Calculated properties

| crystal | space group | functional | result |
|---|---|---|---|
| orthorhombic Ti2CaO4 | Cmcm | r²SCAN | volume of the conventional unit cell (Z = 4) 299.6 Å³ |
| Ta13W6Pb | I4/mmm | r2SCAN+rVV10 | volume of the unit cell 1417 Å³; number of formula units Z 4 |
| orthorhombic NbHfLaO5 | Pbca | r2SCAN+rVV10 | unit-cell volume 821.8 Å³; number of atoms in the cell 64 |
| Nb2Ni | Fmmm | rVV10 | unit cell volume 191.2 Å³; number of formula units Z 4; volume per atom 15.93 Å³ |